Q: What does r2SCAN meta-GGA give for Cr₄CuSe₈Zn (F4̄3m, No. 216)?
A: The phonon free energy Fph(50 K) is 32 meV per atom, the phonon free energy Fph(100 K) is 28 meV per atom, the phonon free energy Fph(200 K) is 10 meV per atom, the phonon free energy Fph(298 K) is -19 meV per atom, the phonon free energy Fph(600 K) is -150 meV per atom and the phonon free energy Fph(1000 K) is -383 meV per atom.

Q: What does DFT (PBEsol) give for GaTaV (Imma, No. 74) (under biaxial strain of -1% in the (100) plane)?
A: The lowest zone-centre optic mode frequency (negative when imaginary) is 115.4 cm-1.

Task: estimate the r2SCAN meta-GGA result for AgAsNP (I2₁2₁2₁, No. 24).
Answer: mean density of states in a window of roughly ±0.2 eV centred on EF 0.044 states/eV per atom

Task: estimate the r2SCAN+rVV10 result for AuBr₂I₃Rb₆ (C2/m, No. 12).
Answer: n(Br 4p) per atom summed over filled states 5.8 and mean energy of the filled bromine 4p states measured from the valence band edge -1.36 eV

Task: estimate the r2SCAN+rVV10 result for Cl₂OSi (P1̄, No. 2).
Answer: energy above the hull (EAH) 38 meV per atom, cohesion energy 4.62 eV atom⁻¹ and volumetric mass density 2.08 g/cm3

Q: What does r2SCAN+rVV10 with HSE06 band edges give for a NbC(100) (Fm3̄m)/SrCaSi(100) (Pnma) stack (remark: this method failed a lab check: a barrier's change between two metals on one substrate)?
A: The n-type Schottky barrier height is 0.69 eV and the p-type Schottky barrier height is 0.15 eV.

Q: What does r2SCAN+U give for ZnFe2O4 (R3m)?
A: The magnetic moment is 0.71 μ_B/atom.

Q: What does r2SCAN meta-GGA give for RuS₄Ti₂ (C2/m, No. 12)?
A: The resistivity–mean free path product along the worst axis is 29.6 ×10⁻¹⁶ Ω m².

Task: estimate the LDA (VWN) result for GeNd₂Ru₂Si (P4mm, No. 99) (under an applied pressure of 4 GPa).
Answer: mean density of states in a window of roughly ±0.2 eV centred on EF 4.084 states/eV per atom, spin polarisation of the electronic states near the Fermi level 82.53 % and largest local spin magnetic moment μ_spin 3.301 μ_B

Q: What does r2SCAN meta-GGA give for BiNaO₈TeW (I4̄, No. 82)?
A: The average Bader volume per Na atom is 8.2 Å3, the average Bader volume per Bi atom is 16.3 Å3, the average Bader volume per W atom is 10.1 Å3, the average Bader volume per Te atom is 10.7 Å3 and the average Bader volume per O atom is 14.4 Å3.

Task: estimate the r2SCAN shifted to the HSE06 gap result for As₂Li₃Ra (C2/m, No. 12).
Answer: theoretical energy difference ΔE (absorption onset minus band gap) 0.70 eV, direct absorption edge (α = 10 μm⁻¹) 2.25 eV, α_direct at λ = 589 nm 6.0 per μm and limiting efficiency of a 0.5-micrometre-thick solar cell based on the direct absorption spectrum 14.2 %

Task: estimate the WC result for ZnNi3S4 (P-43m).
Answer: mean density of states in a window of roughly ±0.2 eV centred on EF 0.856 states/eV per atom